First-principles data

compound, symmetry, theory, remark, result
Sr2TeI2, P-3m1, DFT-LDA, -, cell volume (5 atoms) 195.0 Å³; volume per atom 39.01 Å³
ordered ScAl0.25Ga0.75O3, R3, GGA-PBEsol, -, "volume of the unit cell (hexagonal axes, 60 atoms) 631.3 Å³"
Cu2In, Fd-3m, r²SCAN, -, unit cell volume 350.6 Å³; number of atoms in the cell 24
YMnNiP2, I-4m2, GGA-PBEsol, -, cell volume V 136.8 Å³; number of formula units Z 2
BaAu3Tl3, Pmmn, r2SCAN+D3(BJ)-ATM, -, volume of the conventional unit cell 363.8 Å³; number of formula units Z 2
La3NiAu3, Imm2, r2SCAN+rVV10, -, unit cell volume 349.6 Å³; number of atoms in the cell 14
9R-BaGeO3, R-3m, GGA-PBEsol, -, "conventional cell volume (hexagonal axes, 45 atoms) 583.2 Å³; volume per atom 12.96 Å³"
Zr6N5, C2/m, PET-MAD-S 1.6 (machine-learned potential), -, unit cell volume 291.8 Å³; number of atoms in the cell 22; volume per atom 13.27 Å³
Ba3PtCd5, C2, r²SCAN, -, unit cell volume (36 atoms) 1110 Å³
TaNb, Pm-3m, r²SCAN, -, cell volume 36.15 Å³; number of formula units Z 1
body-centered cubic Ru, -, GGA-PBE, -, volume of the unit cell 28.44 Å³; number of atoms in the cell 2; volume per atom 14.22 Å³
Sc3Ir2Tl, P4/mmm, HISS, -, unit cell volume 113.0 Å³; number of atoms in the cell 6
Sc3CoGa5, P-62m, r²SCAN, -, volume of the conventional unit cell (9 atoms) 150.2 Å³; volume per atom 16.69 Å³
Na4PbO4, Cmcm, r²SCAN, -, conventional cell volume 560.2 Å³; number of formula units Z 4
TaRhCu2Ni2, Imm2, PET-OMat-S (machine-learned potential), -, volume of the conventional unit cell (Z = 2) 150.4 Å³
NbPt2Ni, I4/mmm, r²SCAN, -, unit cell volume (Z = 2) 116.2 Å³
OsHBr2Cl4, C2/m, HSE06+D3, -, unit-cell volume 432.9 Å³; number of formula units Z 2
K6NaAuSe3, P63mc, r2SCAN+rVV10, -, unit cell volume (Z = 2) 700.7 Å³
C7H5N3S2, P1, r2SCAN+D4, -, unit cell volume 241.1 Å³; number of formula units Z 1; volume per atom 14.18 Å³
Bi4Se5, P21/m, r²SCAN, -, cell volume V (Z = 2) 554.9 Å³
Ga3Al2P2Sb3, R3m, GGA-PBEsol, -, unit cell volume (hexagonal axes) 752.4 Å³; number of atoms in the cell 30
HfGeO4, P21212, r²SCAN, -, cell volume (12 atoms) 127.7 Å³
Ca4Ag4Bi3Sb, I4mm, r²SCAN, -, volume of the unit cell (24 atoms) 637.2 Å³
LaThTaO6, P321, r²SCAN, -, volume of the conventional unit cell 400.7 Å³; number of atoms in the cell 27; volume per atom 14.84 Å³
MnZn3, Pm-3m, GGA-PBE, not the ground state, unit cell volume 55.61 Å³; number of atoms in the cell 4
GeSiO3, Pm-3m, rev-vdW-DF2+U, -, unit-cell volume 46.53 Å³; number of formula units Z 1
ScInGaN3, P3m1, GGA-PBEsol, -, cell volume V (6 atoms) 66.39 Å³
RbCsAu4P2, I-4m2, r²SCAN, -, volume of the conventional unit cell 527.0 Å³; number of formula units Z 2
ScTiW2, P4/nmm, r²SCAN, -, cell volume (Z = 2) 146.3 Å³
HfSi2, P6222, rVV10, -, unit cell volume 148.4 Å³; number of formula units Z 3
SrCaPbCl6, P42nm, r2SCAN+rVV10, -, unit cell volume 562.5 Å³; number of formula units Z 2
ordered NiGe0.25Si0.75, Pm, SevenNet-0 (machine-learned potential), -, volume of the unit cell 100.5 Å³; number of atoms in the cell 8; volume per atom 12.56 Å³